Computed values

DFT-r2SCAN run on Ba4LuSbO8 (space group Cmmm, No. 65) finished: conduction-band effective mass along a = 0.49 m_0, electron effective mass me* along the c direction = 0.50 m_0, b-axis electron effective mass = 0.79 m_0
DFT-r2SCAN run on CsAlF4·2H2O (space group C2/c, No. 15) finished: electron effective mass along a direction 17° from the reciprocal axis c* = 0.48 m_0, electron effective mass in a direction tilted 17 degrees from the a axis = 0.51 m_0, b-axis electron effective mass = 0.55 m_0
r²SCAN+U run on Mn3Cr3W2O16 (space group P1, No. 1) finished: electron mass 16° off the [101] direction = 4.0 m_0, conduction-band effective mass 13° off the ac-plane normal = 11 m_0, electron effective mass in a direction tilted 21 degrees from the a axis = 20 m_0
r²SCAN+rVV10 run on TlPb2LaBr8 (space group P2/m) finished: b-axis electron effective mass = 0.36 m_0, effective mass mn* for electrons 5° away from the c axis = 2.0 m_0, mn* at 5° to the bc-plane normal = 18 m_0
DFT-r2SCAN run on BaErF5 (space group C2/c, No. 15) finished: b-axis electron effective mass = 0.64 m_0, mn* at 5° to the bc-plane normal = 0.70 m_0, effective mass mn* for electrons 5° away from the c axis = 0.80 m_0
r²SCAN+U run on Li5Ni5Sn2O12 (space group C2, No. 5) finished: b-axis electron effective mass = 2.1 m_0, electron effective mass in a direction tilted 13 degrees from the a axis = 30 m_0
r²SCAN+rVV10 run on C15H7NO3S (space group P-1, No. 2) finished: electron effective mass along a direction 5° from the reciprocal axis c* = 2.2 m_0, electron mass 7° off the [1−10] direction = 17 m_0, electron mass 4° off the [110] direction = 25 m_0
r²SCAN+rVV10 run on Zn2PdCl8 (space group C2/m, No. 12) finished: b-axis electron effective mass = 16 m_0, electron mass 10° off the [101] direction = 18 m_0, electron mass 30° off the [10−1] direction = 25 m_0
r²SCAN+rVV10 run on C10H28N32O8 (space group P-1, No. 2) finished: conduction-band effective mass along a = 5.5 m_0, effective mass mn* for electrons 18° away from the c axis = 46 m_0
r²SCAN+rVV10 run on AcSeS (space group P2_1/c, No. 14) finished: b-axis electron effective mass = 0.34 m_0, effective mass mn* for electrons 2° away from the c axis = 0.35 m_0, mn* at 2° to the bc-plane normal = 0.51 m_0
r²SCAN+rVV10 run on Cm(NO3)(SO4)·3H2O (space group P2_1/m, No. 11) finished: b-axis electron effective mass = 2.6 m_0, conduction-band effective mass along a = 6.7 m_0
r²SCAN+rVV10 run on RbNdSeS (space group R3m, No. 160) finished: electron mass m* in the basal (ab) plane = 0.49 m_0, electron effective mass me* along the c direction = 0.71 m_0
r²SCAN+U run on Zn2Ta2VO8 (space group C2/c, No. 15) finished: electron effective mass along a direction 36° from the reciprocal axis c* = 2.3 m_0, b-axis electron effective mass = 4.0 m_0, electron mass 20° off the [10−1] direction = 4.2 m_0
r²SCAN+U run on BaCa2VF8 (space group P2/m) finished: electron effective mass along a direction 7° from the reciprocal axis c* = 0.54 m_0, b-axis electron effective mass = 0.59 m_0, electron effective mass in a direction tilted 7 degrees from the a axis = 0.64 m_0
DFT-r2SCAN run on BaCo2S3 (space group Cmcm, No. 63) finished: conduction-band effective mass along a = 0.97 m_0, electron effective mass me* along the c direction = 0.98 m_0, b-axis electron effective mass = 2.5 m_0
DFT-r2SCAN run on Ba3RuO6 (space group P2_1/c, No. 14) finished: electron effective mass me* along the c direction = 2.9 m_0, b-axis electron effective mass = 6.2 m_0